DFT results

| crystal | space group | case | theory | remark | result |
|---|---|---|---|---|---|
| CuCdAlTe3 | Cm | N(Te) center, Wyckoff position 2a (0.15, 0, 0.88) | HSE06 | - | transition level above valence band (0/-1) 0.04 eV; transition level below conduction band (0/-1) 1.47 eV |
| MgCd2S3 | Imm2 | H(i) center | HSE06 | - | transition level above valence band (+1/-1) 2.29 eV; transition level below conduction band (+1/-1) 0.49 eV |
| tetragonal zircon BiVO4 | - | Cl(O) center | r²SCAN with HSE06 band edges | further charges may be stable | transition level above valence band (+1/0) 2.66 eV; transition level below conduction band (+1/0) 1.09 eV |
| LiCl·H2O | Cmcm | H vacancy | r²SCAN with HSE06 band edges | - | transition level above valence band (+1/0) 1.69 eV; transition level below conduction band (+1/0) 5.25 eV; transition level above valence band (0/-1) 1.80 eV; transition level below conduction band (0/-1) 5.14 eV |